Computed values

We ran DFT (PBEsol) on Cd1 V8 (space group I4/mmm) and found that its unit cell volume is 247.3 Å³ and its number of atoms in the cell is 18.
When Al2PAs (space group Pm) is calculated with PET-OMAD-S (machine-learned potential), the conventional cell volume is 259.6 Å³, the number of formula units Z is 3 and the volume per atom is 21.63 Å³.
When Cd1 Se2 Zn1 (space group R3m) is calculated with DFT (PBEsol), the conventional cell volume (hexagonal axes, 12 atoms) is 303.4 Å³.
When KNiF4 (space group Cmcm) is calculated with r2SCAN+U, the volume of the conventional unit cell (Z = 4) is 337.4 Å³.
We ran DFT (PBEsol) on Ga3 Ta1 (space group I4/mmm) and found that its cell volume is 124.5 Å³ and its number of atoms in the cell is 8.
When Hf1 N2 Zr1 (space group P-6m2) is calculated with r2SCAN meta-GGA, the unit cell volume (4 atoms) is 47.33 Å³.
When Al1 Pd1 Rh2 (space group I4/mmm) is calculated with r2SCAN meta-GGA, the unit cell volume is 111.8 Å³ and the number of formula units Z is 2.
We ran DFT (PBEsol) on Ca5 Se6 Sr1 (space group C2/m) and found that its volume of the unit cell is 624.3 Å³, its number of atoms in the cell is 24 and its volume per atom is 26.01 Å³.